Task: estimate the PBE result for trigonal indium scandium oxide (InScO₃) [P3m1].
Answer: cell volume 60.63 Å³ and number of atoms in the cell 5

Q: What does SevenNet-0 (machine-learned potential) give for orthorhombic Pd₅Sn intermetallic [Cmmm]?
A: The unit-cell volume is 194.3 Å³ and the number of formula units Z is 2.

Task: estimate the r2SCAN result for tetragonal indium aluminum phosphide (In₂AlP₃) [I4/mmm].
Answer: unit cell volume 231.5 Å³ and number of atoms in the cell 12

Q: What does optPBE-vdW give for trigonal CGe₂Si [P3m1]?
A: The conventional cell volume is 68.64 Å³ and the number of atoms in the cell is 4.